{"formula": "HgS", "sg": "Fddd", "xc": "r2SCAN+rVV10 shifted to the HSE06 gap", "calculated E_onset − Eg [eV]": 0.03, "E_onset (direct absorption, α = 10/μm) [eV]": 3.07, "α_dir(589 nm) [per μm]": 3.2, "ideal solar cell efficiency for a 0.5 μm thick absorber with direct absorption only [%]": 30.1}
{"formula": "CaNi4Ge2", "sg": "I4/mcm", "case": "interstitial C", "xc": "r2SCAN meta-GGA", "C–host binding energy for a single guest atom [eV]": -1.63, "volume occupied by a single inserted C atom [Å3]": 11.6, "ΔM_tot of the cell on adding one C atom [μB]": 0.00}
{"formula": "orthorhombic ordered Zr0.5Ti0.5AsTe", "sg": "Imm2", "xc": "r2SCAN meta-GGA", "Fermi-level density of states g(EF) in the presence of SOC [per eV per atom]": 0.10}
{"formula": "CuIn2AsTe2", "sg": "I-4m2", "xc": "r2SCAN meta-GGA", "average volume per atom [Å³/atom]": 30}
{"formula": "delta-NiIn", "xc": "r2SCAN meta-GGA", "plasma energy [eV]": 7.02, "rms electron group velocity at EF [×10⁵ m/s]": 8.18, "ρλ [×10⁻¹⁶ Ω m²]": 8.20}
{"formula": "tetragonal BaMg2PtGa", "sg": "I4mm", "xc": "r2SCAN meta-GGA", "interband contribution to ε2 at 0.5 eV": 68, "interband contribution to ε2 at 0.75 eV": 46, "interband contribution to ε2 at 1 eV": 28, "interband contribution to ε2 at 1.25 eV": 25, "interband contribution to ε2 at 1.5 eV": 22, "interband contribution to ε2 at 2 eV": 11}
{"formula": "CdSb-type zinc monoarsenide", "xc": "SCAN", "ΔEf [eV per atom]": -0.2}
{"formula": "orthorhombic Ru2IrNi", "sg": "Pmm2", "xc": "r2SCAN meta-GGA", "density [g/cc]": 14.45, "mean nearest-neighbor separation [Å]": 2.576, "lattice parameter a [Å]": 2.669, "unit-cell parameter b [Å]": 3.710, "cell parameter along the c axis [Å]": 5.257, "mean distance between the iridium site and the 12 closest atoms [Å]": 2.646}
{"formula": "SrCaSn2P2", "sg": "P4mm", "xc": "r2SCAN+rVV10", "modulus of elasticity in shear [GPa]": 29.2, "modulus of elasticity [GPa]": 73.4, "transverse contraction ratio": 0.26, "density [g/cc]": 4.41, "bulk modulus [GPa]": 50.2, "AU": 1.5}
{"formula": "YAlO3(010)–Ir(111) interface", "xc": "r2SCAN+rVV10", "film–substrate separation [Å]": 2.06}
{"formula": "cubic Ta2WTi", "sg": "Fm-3m", "xc": "OFR2", "DOS near EF (about ±0.2 eV) [states/eV per atom]": 1.453}
{"formula": "rhombohedral K8At5Br3", "sg": "R-3m", "case": "small hole polaron", "xc": "r2SCAN+rVV10", "polaron binding energy [eV]": 0.66, "trap level above the valence band edge [eV]": 2.04, "strain energy of the distorted lattice [eV]": 1.38}